Computed values

r2SCAN+rVV10 gives C8H7BrO2 (P21) an electron mass (along b) of 1.9 m_e and an electron mass (along a) of 3.0 m_e. r2SCAN+rVV10 predicts that orthorhombic Ba$_{2}$GaAlTe$_{5}$ (Cmc2$_{1}$, #36) has an electron mass (along a) of 0.14 m_e, an electron mass (along c) of 0.57 m_e and an electron mass (along b) of 3.0 m_e. DFT (r2SCAN) gives monoclinic CaAl$_{2}$SiO$_{6}$ (P2/c, #13) an electron mass (at 11° from [101]) of 0.42 m_e, an electron mass (along b) of 0.47 m_e and an electron mass (at 23° from [10−1]) of 0.49 m_e. r2SCAN+rVV10 predicts that BaAg2GeSe2S2 (C2) has an electron mass (at 3° from the normal to the bc plane) of 0.30 m_e and an electron mass (across that direction) of 0.18 m_e.